wurtzite AlN [P63mc] / r²SCAN / cell volume (Z = 2): 41.62 Å³
NbMn3O8 [P1, No. 1] / HSE / cell volume (Z = 1): 118.8 Å³
SnGa3LaS7 [P21/c, No. 14] / r²SCAN / cell volume (48 atoms): 1161 Å³
SnNi8Sc3 [R3m, No. 160] / r²SCAN / cell volume (hexagonal axes): 481.7 Å³ / number of atoms in the cell: 36 / volume per atom: 13.38 Å³
Mo2RhNi8 [C2/m] / GGA-PBEsol / cell volume: 252.7 Å³ / number of formula units Z: 2
In2GeSiSe6 [P31m, No. 157] / r²SCAN+rVV10 / cell volume: 253.0 Å³ / number of atoms in the cell: 10
Sc2YO4 [Cmcm, No. 63] / GGA-PBEsol / cell volume (28 atoms): 325.6 Å³ / volume per atom: 11.63 Å³
WMnSrO6 [F-43m, No. 216] / r²SCAN+U / cell volume: 436.0 Å³ / number of atoms in the cell: 36
Rh2FeSn [I4/mmm] / GGA-PBE / cell volume: 121.9 Å³ / number of formula units Z: 2
ZnRh2Zr [Fm-3m, No. 225] / r²SCAN / cell volume (Z = 4): 245.4 Å³
MgLi2SiTe4 [I-42m] / r²SCAN / cell volume: 486.0 Å³ / number of formula units Z: 2
In4Al5Ni6 [R3, No. 146] / PET-OMat-S (machine-learned potential) / cell volume (hexagonal axes): 707.3 Å³ / number of atoms in the cell: 45 / volume per atom: 15.72 Å³
Na4InBr5 [I4/m] / SevenNet-l3i5 (machine-learned potential) / cell volume: 599.6 Å³ / number of formula units Z: 2
α-Ge3N4 / GGA-PBEsol / cell volume: 349.1 Å³ / number of atoms in the cell: 28
Co4MnTh [P-6m2, No. 187] / r²SCAN / cell volume: 88.32 Å³ / number of formula units Z: 1
GeBi2S2Te2 [I-4m2, No. 119] / GGA-PBE / cell volume (Z = 2): 401.8 Å³ / volume per atom: 28.70 Å³
Ir2B [P63/mmc] / r²SCAN / cell volume (6 atoms): 71.04 Å³
W2NbSi6 [C2/m, No. 12] / GGA-PBE / cell volume: 252.7 Å³ / number of atoms in the cell: 18
Ni2ZrGe [P63/mmc, No. 194] / GAM / cell volume (8 atoms): 115.7 Å³ / volume per atom: 14.47 Å³
Mg2CaSb2 [P-3m1, No. 164] / GGA-PBE / cell volume (Z = 1): 144.3 Å³
GaIn3N4 [P63mc, No. 186] / HSE06+D3 / cell volume: 223.8 Å³ / number of formula units Z: 2
IrHfSi5 [P4/mmm, No. 123] / PET-MAD-S 1.6 (machine-learned potential) / cell volume: 109.8 Å³ / number of atoms in the cell: 7 / volume per atom: 15.68 Å³
Nd2MgGe2 [P4/mbm] / GGA-PBE / cell volume (Z = 2): 246.4 Å³ / volume per atom: 24.64 Å³
GaAlTe3 [R3c] / MS-PBEl / cell volume (hexagonal axes, Z = 6): 822.0 Å³
AlYZn2 [Fm-3m] / r²SCAN / cell volume: 289.4 Å³ / number of formula units Z: 4 / volume per atom: 18.09 Å³
ScHf3O [Pm-3m] / r²SCAN / cell volume: 91.80 Å³ / number of formula units Z: 1
HgCdSeTe [P3m1, No. 156] / Stillinger-Weber (force field) / cell volume: 123.6 Å³ / number of atoms in the cell: 4
IrCo3Nb4 [I4/mmm, No. 139] / HSE12s / cell volume (16 atoms): 230.0 Å³ / volume per atom: 14.38 Å³
Ga3AlP2AsSb [Pmm2, No. 25] / PET-MAD-S 1.6+D3(BJ) (machine-learned potential) / cell volume (8 atoms): 180.3 Å³
HfNbCN [P4/mmm] / DFT-LDA / cell volume: 44.10 Å³ / number of atoms in the cell: 4 / volume per atom: 11.03 Å³
Ni3CoP2 [Ibam, No. 72] / r²SCAN / cell volume (24 atoms): 265.4 Å³ / volume per atom: 11.06 Å³
InMgAgSe3 [Cm, No. 8] / GGA-PBEsol / cell volume: 323.3 Å³ / number of atoms in the cell: 12 / volume per atom: 26.94 Å³